Within r2SCAN, Rb4Sr2ZrNbO7N (Pc) is found to have an electronic permittivity by r2SCAN of 3.71. Within r2SCAN, ordered CdTe0.8S0.2 (P3m1) is found to have an electronic permittivity by r2SCAN of 7.08. MgCdSi2P4 (I-4) was studied in r2SCAN, where its electronic permittivity by r2SCAN equals 8.64. Ba3P4 (Fdd2) was studied in r2SCAN, where its electronic permittivity by r2SCAN equals 8.53. Ga(NO2)(NO3)4 (C2) was studied in r2SCAN, where its electronic permittivity by r2SCAN equals 2.44. crocoite (lead chromate) was studied in r2SCAN, where its electronic permittivity by r2SCAN equals 4.85.